tetragonal TaAs (space group I4_1md, no. 109) | PBE | unit cell volume (8 atoms) 140.7 Å³
tetragonal Cu2RhSiSe4 (space group I-42m, no. 121) | HSE06 | cell volume V (Z = 2) 344.6 Å³ | volume per atom 21.54 Å³
orthorhombic W2IrNi (space group Pmmm, no. 47) | SevenNet-l3i5 (machine-learned potential) (remark: doubtful: it relaxed to a cell whose proportions differ from the given one's by over 8%) | cell volume (4 atoms) 57.94 Å³ | volume per atom 14.48 Å³
CuAuSn (space group I4/mmm) | PBEsol | unit cell volume (12 atoms) 212.5 Å³
monoclinic Na(H2SeO3)(HSeO3) (space group Pc, no. 7) | r²SCAN | unit cell volume 601.4 Å³ | number of atoms in the cell 48
tetragonal TaRhZn2 (space group P4mm, no. 99) | PET-OMat-S (machine-learned potential) | cell volume 61.21 Å³ | number of formula units Z 1
hexagonal RhCu3Ga3 (space group P6_3/m, no. 176) | r²SCAN | volume of the conventional unit cell 183.4 Å³ | number of atoms in the cell 14
orthorhombic CaMg5Ag2 (space group Immm, no. 71) | PET-OMat-S (machine-learned potential) | conventional cell volume 372.4 Å³ | number of formula units Z 2